DFT-r2SCAN predicts that LaIr5Al2 (space group I4/mmm) has a unit cell volume of 249.9 Å³ and a number of formula units Z of 2.
DFT-r2SCAN predicts that FrAgCu2Se2 (space group C2/m) has a unit cell volume (12 atoms) of 386.2 Å³.
DFT-HSE06 predicts that Ba2SrCaS4 (space group P2/m) has a unit cell volume (8 atoms) of 231.8 Å³.
DFT-r2SCAN gives CdPtNiZn (space group I-4m2) a unit cell volume (Z = 2) of 116.3 Å³ and a volume per atom of 14.53 Å³.
DFT-r2SCAN predicts that CaSiTeO6 (space group P-31c) has a unit cell volume of 212.8 Å³ and a number of formula units Z of 2.
DFT-HSE06 predicts that Rb6Te5Se (space group P31m) has a unit cell volume of 564.6 Å³, a number of atoms in the cell of 12 and a volume per atom of 47.05 Å³.
r2SCAN+rVV10 predicts that Tl2SmCl5 (space group Pnma) has a unit cell volume (32 atoms) of 877.8 Å³.
DFT (LDA) gives InGe2NbO8 (space group I-4m2) a unit cell volume of 274.2 Å³ and a number of atoms in the cell of 24.
PBE+D3(BJ) gives TiSSe (space group P-6m2) a unit cell volume of 234.8 Å³, a number of formula units Z of 4 and a volume per atom of 19.56 Å³.
HSEsol predicts that AgHg2InTe4 (space group P-42m) has a unit cell volume (8 atoms) of 266.8 Å³ and a volume per atom of 33.35 Å³.
DFT-PBEsol predicts that InBSH4 (space group F-43m) has a unit cell volume (28 atoms) of 271.5 Å³.
DFT-PBEsol gives TaPdAl (space group I4mm) a unit cell volume of 91.35 Å³ and a number of atoms in the cell of 6.
DFT-PBE gives Ag3Pt (space group Pm-3m) a unit cell volume of 68.23 Å³ and a number of formula units Z of 1.
DFT-PBEsol gives Ca3AsPO8 (space group R3m) a unit cell volume (hexagonal axes) of 468.1 Å³, a number of atoms in the cell of 39 and a volume per atom of 12.00 Å³.
r2SCAN+U+rVV10 predicts that VOF2 (space group Pmma) has a unit cell volume of 105.0 Å³, a number of atoms in the cell of 8 and a volume per atom of 13.13 Å³.
r2SCAN+U+rVV10 gives VB2O4 (space group P21/c) a unit cell volume of 464.2 Å³ and a number of formula units Z of 8.
PET-MAD-S 1.6+D3(BJ) (machine-learned potential) gives hexagonal InGaO3 (space group P63/mmc) a unit cell volume of 114.1 Å³ and a number of atoms in the cell of 10.
MACE-MPA-0 (machine-learned potential) predicts that UNi2Al3 (space group P6/mmm) (remark: not the ground state) has a unit cell volume (Z = 1) of 93.86 Å³.
MACE-MPA-0 (machine-learned potential) gives RhGeO4 (space group Cmmm) a unit cell volume of 125.0 Å³ and a number of atoms in the cell of 12.
DFT-r2SCAN gives Sc3Pd2Al3Si (space group P-62m) a unit cell volume of 157.7 Å³, a number of formula units Z of 1 and a volume per atom of 17.52 Å³.
DFT-r2SCAN gives Zn15RhO16 (space group Cm) a unit cell volume of 766.7 Å³ and a number of formula units Z of 2.
DFT-r2SCAN predicts that MgPd4Ga3 (space group R-3m) has a unit cell volume (hexagonal axes) of 354.0 Å³ and a number of atoms in the cell of 24.
DFT-PBEsol gives Pb4Sn4S4TeSe3 (space group R3m) a unit cell volume (hexagonal axes) of 1267 Å³, a number of formula units Z of 3 and a volume per atom of 26.40 Å³.
r2SCAN+rVV10 predicts that InAlS2 (space group C2/c) has a unit cell volume of 1570 Å³ and a number of formula units Z of 16.
DFT-r2SCAN gives Fe7CoRh6 (space group P4/mmm) a unit cell volume of 183.8 Å³, a number of formula units Z of 1 and a volume per atom of 13.13 Å³.
DFT-PBEsol gives Al4S4TeSe (space group Imm2) a unit cell volume of 488.0 Å³, a number of atoms in the cell of 20 and a volume per atom of 24.40 Å³.
PBE0-1/3 gives GaAl3Sb3As (space group Pmm2) a unit cell volume of 218.6 Å³ and a number of formula units Z of 1.
rVV10 predicts that Hf2InC MAX phase has a unit cell volume (Z = 2) of 144.6 Å³ and a volume per atom of 18.07 Å³.
DFT-PBEsol predicts that Si4SnGe3 (space group P21/m) has a unit cell volume of 361.5 Å³, a number of formula units Z of 2 and a volume per atom of 22.59 Å³.
DFT-PBE predicts that TaW5N6 (space group Pm) has a unit cell volume of 125.6 Å³ and a number of formula units Z of 1.
DFT-PBEsol gives HfZrW2Si4 (space group Pmmm) a unit cell volume (8 atoms) of 124.7 Å³ and a volume per atom of 15.59 Å³.
DFT-r2SCAN gives Au2CuAgIn8 (space group I4/mmm) a unit cell volume of 551.2 Å³, a number of formula units Z of 2 and a volume per atom of 22.97 Å³.